formula	symmetry	method	result
Ca2Pd3Pt	R-3m, rhombohedral	DFT-r2SCAN	energy above the hull (EAH) 0.0 meV atom⁻¹; energy of cohesion 4.49 eV/atom; density of states at the Fermi level 0.58 per eV per atom; unrenormalized Sommerfeld coefficient γ0 8.28 mJ/(mol K²); D_calc 8.78 g/cc; ΔHf (incl. SOC) -0.786 eV/atom
CrPd4Pt3	Immm, orthorhombic	DFT-r2SCAN	energy above the hull (EAH) 0.0 meV atom⁻¹; energy of cohesion 4.79 eV/atom; density of states at the Fermi level 1.41 per eV per atom; unrenormalized Sommerfeld coefficient γ0 26.48 mJ/(mol K²); D_calc 14.83 g/cc; ΔHf (incl. SOC) -0.168 eV/atom
Ru2MnAl	P4/mmm, tetragonal	DFT-r2SCAN	energy above the hull (EAH) 24 meV atom⁻¹; energy of cohesion 5.32 eV/atom; density of states at the Fermi level 0.60 per eV per atom; unrenormalized Sommerfeld coefficient γ0 5.68 mJ/(mol K²); D_calc 8.90 g/cc
PdSe2Br	P2/m, monoclinic	DFT-r2SCAN	energy above the hull (EAH) 0.0 meV atom⁻¹; energy of cohesion 2.95 eV/atom; density of states at the Fermi level 0.18 per eV per atom; unrenormalized Sommerfeld coefficient γ0 1.76 mJ/(mol K²); D_calc 6.18 g/cc